First-principles data

formula & space group & method & optical reflectivity R at 450 nm [%] & optical reflectivity R at 550 nm [%] & optical reflectivity R at 633 nm [%] & optical reflectivity R at 650 nm [%] \\
\hline
Ta₅Ru₆Zn & Cmmm & DFT (r2SCAN) & 56 & 52 & 51 & 51 \\
Li₃In₂ & R-3m & DFT (r2SCAN) & 57 & 53 & 48 & 48 \\
YSc4Se5 & Immm & DFT (r2SCAN) & 8 & 40 & 62 & 64 \\
BaZnPb & P6₃/mmc & DFT (r2SCAN) & 45 & 40 & 51 & 53 \\
Pd₄Ag₃Au₂ & C2/m & DFT (r2SCAN) & 53 & 58 & 60 & 61 \\
LaYCu10 & Pmmm & DFT (r2SCAN) & 48 & 55 & 64 & 67 \\
ScHfTe₄ & P2/m & r²SCAN+rVV10 & 29 & 44 & 42 & 41 \\
Hf₂Ta₂Rh & I4/mmm & DFT (r2SCAN) & 54 & 53 & 56 & 57 \\
Er₂Mg₂Ru & I4/mmm & DFT (r2SCAN) & 58 & 56 & 60 & 61 \\
Sc₃Sb₂O₂ & C2/m & DFT (r2SCAN) & 42 & 39 & 40 & 40 \\
Sc₆BS₅ & C2/m & DFT (r2SCAN) & 28 & 28 & 33 & 33 \\
Sr₅Sn₃ & I4/mcm & DFT (r2SCAN) & 52 & 52 & 50 & 48 \\
SnTe2 & R-3m & r²SCAN+rVV10 & 31 & 45 & 48 & 49 \\
YZnAl₃ & I4mm & DFT (r2SCAN) & 58 & 59 & 59 & 59 \\
Ni₂PdPt & P4/mmm & DFT (r2SCAN) & 65 & 70 & 72 & 72 \\
CaZn₉In₂ & R-3m & DFT (r2SCAN) & 81 & 79 & 77 & 77 \\
YSc₂Rh₉ & R-3m & DFT (r2SCAN) & 65 & 65 & 67 & 68 \\
Ca₄Mg₃Ir₂ & C2/m & DFT (r2SCAN) & 44 & 51 & 57 & 58 \\
PrAgAl2 & R-3m & DFT (r2SCAN) & 56 & 55 & 53 & 53 \\
La2Rh3PdGa4 & P-4m2 & DFT (r2SCAN) & 54 & 56 & 50 & 51 \\
Sc₃Ir₅B₂ & P4/mbm & DFT (r2SCAN) & 44 & 51 & 57 & 58 \\
Sc₂AuSe & Cmcm & DFT (r2SCAN) & 28 & 37 & 46 & 46 \\
Rb₂Mg₅Pb₃ & I4/mmm & DFT (r2SCAN) & 56 & 57 & 54 & 53 \\
Y₈GeP₃S₄ & R-3m & DFT (r2SCAN) & 26 & 24 & 23 & 23 \\